Computed values

With DFT (r2SCAN), we obtain for tetragonal Bi2NbTi (P4mm, no. 99) a 300 K resistivity of 8-nm-wide square nanowires calculated with the r²SCAN functional of 24.8 uOhm cm. With DFT (r2SCAN), we obtain for orthorhombic Au3Rb2 (Immm, no. 71) a 300 K resistivity of 8-nm-wide square nanowires calculated with the r²SCAN functional of 21.4 uOhm cm.